First-principles data

Co₃RhAl₄ (P4/mmm) / r²SCAN / nearest neighbours (Co–Al) 2.46 Å / nearest neighbours (Rh–Al) 2.56 Å
Ti₆Rh₂Al (C2/m) / r²SCAN / elastic constant (C11) 221 GPa / elastic constant (C12) 121 GPa / elastic constant (C13) 94.8 GPa / elastic constant (C22) 182 GPa / elastic constant (C23) 101 GPa / elastic constant (C33) 222 GPa
Sn5S6 (C2/m), (110) surface / r2SCAN+rVV10 / surface energy 0.25 J/m²
Li2FeF5 (Cmcm) / HSE06 / calculated band gap 5.09 eV
Al₅C₃N (P6₃/mmc), P_C, Wyckoff position 2a at (0, 0, 0), chemical potentials most favourable to the defect / r2SCAN with HSE06 band edges / formation energy with Fermi level at valence band top (charge +1) -0.33 eV / formation energy with Fermi level at valence band top (charge 0) 1.97 eV
beta-Ca₃N₂ / G₀W₀@r2SCAN / calculated excess of the least direct gap over the band gap by G0W0, before the exciton 0.08 eV
AuAlS2 (P63/mmc), electrons / HSE06 + SOC / Seebeck coefficient at 600 K (doping 1e+18 per cm³) -525 μV/K / Seebeck coefficient at 600 K (doping 1e+19 per cm³) -328 μV/K / Seebeck coefficient at 600 K (doping 1e+20 per cm³) -148 μV/K
CaAuScSe₃ (P2₁/m) / r²SCAN / mean Bader charge (Ca) 1.51 e / mean Bader charge (Au) -0.20 e / mean Bader charge (Sc) 1.80 e / mean Bader charge (Se) -1.04 e
cinnabar HgTe, under biaxial strain of -2% in the (11-20) plane / PBEsol / lowest optical phonon at the zone centre (negative if imaginary) 23.87 cm⁻¹
melt-quenched amorphous Nb₂O₅-GeO₂-Ta₂O₅ (molar ratio 50:43.8:6.2) / r2SCAN with HSE06's shift (remark: a learned potential made the glass) / calculated Tauc gap 4.266 eV / refractive index at 633 nm 1.997
Sc4PN3 (Pm-3m) / r²SCAN / density 3.915 g/cm³ / mean distance to the nearest neighbour 2.376 Å / lattice constant a 4.751 Å / mean distance from N to its 6 nearest neighbours 2.376 Å / mean distance from P to its 6 nearest neighbours 2.376 Å
NaLi₂ScP₂ (P-3m1) / PBEsol / volume 16.4 Å³ per atom
Fe3O2(BO3) (Pbam) / r2SCAN+U / bulk modulus 173 GPa
Na2CdGeSe4 (I-4), Sb substituting for Ge, 1 in 4 / r²SCAN / substitution energy 1.22 eV
BaReH₉ (P6₃/mmc) / r²SCAN / vibrational free energy (50 K) 180 meV/atom / vibrational free energy (100 K) 178 meV/atom / vibrational free energy (200 K) 171 meV/atom / vibrational free energy (298 K) 160 meV/atom / vibrational free energy (600 K) 106 meV/atom / vibrational free energy (1000 K) -4 meV/atom
CaGa2Si2As2 (R-3m) / r2SCAN+rVV10 / formation energy -0.54 eV per atom
ordered Zr₀.₇₅Ti₀.₂₅Bi (Pmmn) / r2SCAN+rVV10 / states at the Fermi level 0.54 per eV per atom
Zn₂NiTeO₆ (C2/c) / r2SCAN+U / electron effective mass 0.27 electron masses
Sc6NiRu (I4/mmm) / r²SCAN / quadrupole coupling size (Ru) 24.4 MHz / highest NQR line (Ru) 7.33 MHz
BaRh2GaSn (I4mm) / r²SCAN / absorption of a small sphere in water (400 to 700 nm) 20 μm²/μm³ / absorption of a small sphere in water (700 to 1350 nm) 7.0 μm²/μm³
MnTa₇Nb₈S₈ (P4mm) / r2SCAN+rVV10 (remark: the magnetic order is undecided) / largest atomic moment 3.46 μB / magnetisation 0.09 T / size of the spin polarisation at Fermi level 24 % / lead of parallel spins over the best other order 1 meV per magnetic atom
TlZnI3 (C2/m) / vdW-DF / electron effective mass 0.41 electron masses
HgPtTeO₆ (P-31c) / r²SCAN / energy above hull 0.0 meV/atom / cohesive energy 3.62 eV/atom / density 8.78 g/cm³ / formation energy with spin-orbit coupling -0.786 eV/atom
PbMg(SO₄)₂ (C2/m) / r²SCAN / calculated band gap 5.26 eV